First-principles data

According to optB88-vdW, Al$_{7}$P$_{4}$Sb$_{3}$ [R3m, No. 160] has a unit-cell volume (hexagonal axes, 42 atoms) of 1053 Å³ and a volume per atom of 25.07 Å³.
At the DFT (r2SCAN) level, In$_{3}$Au$_{2}$AgCa$_{3}$ [P-62m, No. 189] shows a cell volume V of 214.9 Å³ and a number of atoms in the cell of 9.
According to DFT (LDA), InAlAs2 [P3m1] has a conventional cell volume (4 atoms) of 98.62 Å³ and a volume per atom of 24.66 Å³.
According to r2SCAN+rVV10, NbMo3 [Fm-3m] has a unit cell volume (Z = 4) of 257.3 Å³ and a volume per atom of 16.08 Å³.